CaNiSi2O6 [C2/c] | r²SCAN+U | highest magnetic moment on any atom 1.73 μB | Js 0.00 T | energy of the lowest non-ferromagnetic order relative to the ferromagnetic state -2 meV per magnetic atom
TiU2C2 [C2/m] | DFT (r2SCAN) | highest magnetic moment on any atom 0.94 μB | Js 0.10 T | absolute spin polarisation at the Fermi level 8 % | energy of the lowest non-ferromagnetic order relative to the ferromagnetic state -4 meV per magnetic atom
Fe7Bi5O18 [C2] | DFT (r2SCAN) | highest magnetic moment on any atom 3.89 μB | Js 0.14 T | energy of the lowest non-ferromagnetic order relative to the ferromagnetic state -256 meV per magnetic atom
MnAgSbO4F2 [P2_1/c] | r²SCAN+U+rVV10 | highest magnetic moment on any atom 2.62 μB | Js 0.00 T | energy of the lowest non-ferromagnetic order relative to the ferromagnetic state -4 meV per magnetic atom
4H hexagonal perovskite RhBaO3 | DFT (r2SCAN) | highest magnetic moment on any atom 0.53 μB | Js 0.17 T | absolute spin polarisation at the Fermi level 98 % | energy of the lowest non-ferromagnetic order relative to the ferromagnetic state 16 meV per magnetic atom
MnPd3Ge2 [Pmc21] | DFT (r2SCAN) | highest magnetic moment on any atom 4.00 μB | Js 0.51 T | absolute spin polarisation at the Fermi level 24 % | energy of the lowest non-ferromagnetic order relative to the ferromagnetic state 8 meV per magnetic atom
Ni2Pr2Ca [P-6m2] | DFT (r2SCAN) (remark: 4f moments left out) | highest magnetic moment on any atom 0.38 μB | Js 0.01 T | absolute spin polarisation at the Fermi level 4 % | energy of the lowest non-ferromagnetic order relative to the ferromagnetic state 19 meV per magnetic atom
NiMg7O8 [P4/mmm] | r²SCAN+U | highest magnetic moment on any atom 1.66 μB | Js 0.00 T | energy of the lowest non-ferromagnetic order relative to the ferromagnetic state -94 meV per magnetic atom
Cu12OTe8 [F-43m] | DFT (r2SCAN) | highest magnetic moment on any atom 0.29 μB | Js 0.03 T | absolute spin polarisation at the Fermi level 1 %
CuSiO3 [Pmma] | r²SCAN+U+rVV10 | highest magnetic moment on any atom 0.74 μB | Js 0.00 T | energy of the lowest non-ferromagnetic order relative to the ferromagnetic state -2 meV per magnetic atom
CaBa4Ge [R-3m] | DFT (r2SCAN) | highest magnetic moment on any atom 0.44 μB | Js 0.00 T | absolute spin polarisation at the Fermi level 0.00 % | energy of the lowest non-ferromagnetic order relative to the ferromagnetic state -67 meV per magnetic atom
V2Hf3Mg4N9 [C2/m] | DFT (r2SCAN) | highest magnetic moment on any atom 1.05 μB | Js 0.00 T | absolute spin polarisation at the Fermi level 0.00 % | energy of the lowest non-ferromagnetic order relative to the ferromagnetic state -64 meV per magnetic atom
tetragonal Mn2Sb | DFT (r2SCAN) (remark: the magnetic order is undecided) | highest magnetic moment on any atom 4.24 μB | Js 0.18 T | absolute spin polarisation at the Fermi level 52 % | energy of the lowest non-ferromagnetic order relative to the ferromagnetic state -70 meV per magnetic atom; vs measured: ordered moment = 2.13 μB (Cu2Sb type, for Mn, Mn I site), saturation magnetisation = 0.29 T (293 K)
Nb10Ta5Ba2O32 [R3] | DFT (r2SCAN) (remark: the magnetic order is undecided) | highest magnetic moment on any atom 0.31 μB | Js 0.00 T
AuPd2Ni2 [I4/mmm] | DFT (r2SCAN) | highest magnetic moment on any atom 0.90 μB | Js 0.34 T | absolute spin polarisation at the Fermi level 47 % | energy of the lowest non-ferromagnetic order relative to the ferromagnetic state 5 meV per magnetic atom
Y4Ni13C4 [Cmmm] | DFT (r2SCAN) (remark: the magnetic order is undecided) | highest magnetic moment on any atom 0.13 μB | Js 0.02 T | absolute spin polarisation at the Fermi level 3 % | energy of the lowest non-ferromagnetic order relative to the ferromagnetic state -1 meV per magnetic atom